Q: What does r2SCAN+rVV10 give for a random alloy of ZrSe1.125S1.875 (space group P21/m)?
A: The mean nearest-neighbour Zr–Se distance is 2.77 Å, the mean nearest-neighbour Zr–S distance is 2.69 Å, the ⟨dNN(Se–Se)⟩ is 2.34 Å, the mean nearest-neighbour Se–S distance is 2.22 Å and the ⟨dNN(S–S)⟩ is 2.07 Å.

Q: What does r²SCAN give for a randomly substituted solid solution of SrGd0.75Y1.25O4 (space group Pnma, no. 62)?
A: The mean nearest-neighbour Gd–O distance is 2.32 Å and the mean nearest-neighbour Y–O distance is 2.29 Å.

Q: What does r2SCAN+rVV10 give for a random alloy of In0.938Co0.062Sb (space group F-43m)?
A: The mean nearest-neighbour In–Sb distance is 2.82 Å and the mean nearest-neighbour Co–Sb distance is 2.57 Å.

Task: estimate the r²SCAN result for a randomly substituted solid solution of Ni1.5Ag1.5Pt (space group Pm-3m, no. 221).
Answer: ⟨dNN(Ni–Ni)⟩ 2.66 Å, mean nearest-neighbour Ni–Ag distance 2.76 Å, mean nearest-neighbour Ni–Pt distance 2.68 Å, ⟨dNN(Ag–Ag)⟩ 2.77 Å and mean nearest-neighbour Ag–Pt distance 2.79 Å

Q: What does r²SCAN give for a randomly substituted solid solution of Gd0.125Y0.875NbO4 (space group C2/c, no. 15)?
A: The mean nearest-neighbour Gd–O distance is 2.38 Å and the mean nearest-neighbour Y–O distance is 2.36 Å.

Q: What does r²SCAN give for a random alloy of LuNb0.75Ta0.25O4 (space group C2/c)?
A: The mean nearest-neighbour Nb–O distance is 1.89 Å and the mean nearest-neighbour Ta–O distance is 1.90 Å.

Task: estimate the r2SCAN+rVV10 result for a random alloy of W0.85V0.15S2 (space group R3m).
Answer: mean nearest-neighbour W–S distance 2.40 Å and mean nearest-neighbour V–S distance 2.36 Å

Task: estimate the r2SCAN+rVV10 result for a randomly substituted solid solution of Ge0.75Zn0.25Se (space group Pnma, no. 62).
Answer: mean nearest-neighbour Ge–Se distance 2.57 Å and mean nearest-neighbour Zn–Se distance 2.38 Å

Q: What does r2SCAN+U give for a randomly substituted solid solution of CaV0.25Mn0.75O3 (space group Pnma, no. 62)?
A: The mean nearest-neighbour V–O distance is 1.90 Å and the mean nearest-neighbour Mn–O distance is 1.93 Å.

Q: What does r²SCAN give for a random alloy of InTa0.9Nb0.1O4 (space group P2/c)?
A: The mean nearest-neighbour Ta–O distance is 2.00 Å and the mean nearest-neighbour Nb–O distance is 2.01 Å.

Q: What does r²SCAN give for a random alloy of Al1.5Rh0.5O3 (space group R-3c)?
A: The mean nearest-neighbour Al–O distance is 1.93 Å and the mean nearest-neighbour Rh–O distance is 2.03 Å.

Task: estimate the r²SCAN result for a randomly substituted solid solution of LaSc0.5Pd0.5O3 (space group Pnma, no. 62).
Answer: mean nearest-neighbour Sc–O distance 2.10 Å and mean nearest-neighbour Pd–O distance 2.10 Å

Task: estimate the r²SCAN result for a randomly substituted solid solution of Nb1.5Fe0.5O5 (space group C2/c, no. 15).
Answer: mean nearest-neighbour Nb–O distance 2.00 Å and mean nearest-neighbour Fe–O distance 1.88 Å

Task: estimate the r2SCAN+U result for a randomly substituted solid solution of LaTi0.5Co0.5O3 (space group Pnma, no. 62).
Answer: mean nearest-neighbour Ti–O distance 1.97 Å and mean nearest-neighbour Co–O distance 2.09 Å

Q: What does r²SCAN give for a randomly substituted solid solution of Co2MnSi0.5Sn0.5 (space group Fm-3m, no. 225)?
A: The mean nearest-neighbour Co–Si distance is 2.44 Å and the mean nearest-neighbour Co–Sn distance is 2.56 Å.

Task: estimate the r2SCAN+rVV10 result for a randomly substituted solid solution of CuAlTe1.5Se0.5 (space group I-42d, no. 122).
Answer: mean nearest-neighbour Cu–Te distance 2.56 Å, mean nearest-neighbour Cu–Se distance 2.44 Å, mean nearest-neighbour Al–Te distance 2.62 Å and mean nearest-neighbour Al–Se distance 2.44 Å

Task: estimate the r2SCAN+rVV10 result for a randomly substituted solid solution of Pb0.745Mg0.255S (space group Fm-3m, no. 225).
Answer: mean nearest-neighbour Pb–S distance 2.96 Å and mean nearest-neighbour Mg–S distance 2.73 Å

Q: What does r²SCAN give for a randomly substituted solid solution of Zn0.625Mg0.375GeP2 (space group I-42d, no. 122)?
A: The mean nearest-neighbour Zn–P distance is 2.38 Å and the mean nearest-neighbour Mg–P distance is 2.50 Å.

Task: estimate the r²SCAN result for a randomly substituted solid solution of Ba1.8Ca0.2CuO3 (space group Immm, no. 71).
Answer: mean nearest-neighbour Ba–O distance 2.75 Å and mean nearest-neighbour Ca–O distance 2.60 Å